Simulation summary

With HSE12s, we obtain for monoclinic Pt3Co7Fe2 in Cm a net magnetization of 1.83 μB per atom.
With HSE06, we obtain for monoclinic CoSi3P3(001) in P21 (Si-terminated, with SiP beneath, from the bulk band edges) a surface ionization potential (IP) of 5.50 eV.
Calculations on orthorhombic perovskite InLaO3 with HSE06 yield a calculated band gap of 4.31 eV.
With HSE06+D3, we obtain for HfOsWSe6 in P1 a calculated direct band gap of 1.01 eV, a calculated band gap with SOC of 0.78 eV, a ρ of 9.53 g/cm^3 and an energy relative to competing phases of 105 meV/atom.
Calculations on BaZnTe2O7 in Ama2 (at 600 K) with r²SCAN yield a median phonon mean free path for heat conduction of 11 nm, a median heat-carrier speed of 2.4 km/s and a median phonon lifetime (heat-carrying modes) of 3.7 ps.
With r²SCAN, we obtain for amorphous 58.7In2O3–41.3HfO2 (mol%) (remark: a learned potential made the glass) an ε(0) of 18.237.
With r²SCAN, we obtain for TaAuZn in P4/nmm an elastic constant C11 of 242 GPa, an elastic constant C12 of 122 GPa, an elastic constant C13 of 123 GPa, an elastic constant C33 of 208 GPa, an elastic constant C44 of 56.9 GPa and an elastic constant C66 of 22.3 GPa.
With HISS, we obtain for Mg4TeSe3 in Pm-3m (+1% biaxial strain in the (111) plane) a lowest Γ-point phonon frequency excluding acoustic modes (imaginary reported as negative) of 59.82 cm^-1.
With r²SCAN, we obtain for Ba6AuZn5 in Cmmm a spectral reflectance R(λ) at 450 nm of 63 %, a spectral reflectance R(λ) at 550 nm of 56 %, a spectral reflectance R(λ) at 633 nm of 47 % and a spectral reflectance R(λ) at 650 nm of 47 %.
With HSE06, we obtain for orthorhombic PbI2 in Cccm a calculated band gap of 2.40 eV. In the lab, PbI2 (P-3m1) shows a band gap of 2.3 eV.
Calculations on orthorhombic FeMgAg2F7(110) in Imma (terminated by a half layer of F, with F and F beneath, from the bulk band edges) with r2SCAN+U yield an E_vac − E_CBM of 4.68 eV.
With r2SCAN+rVV10 shifted to the HSE06 gap, we obtain for rhombohedral UAc2LiSe6 in R3 a n_∞ of 2.61, an electronic dielectric constant of 6.82, a n(589 nm) of 2.85, a Δn (long-wavelength limit) of 0.049, a refractive-index anisotropy at 589 nm of 0.049 and a direct absorption edge (α = 1 μm⁻¹) of 2.62 eV.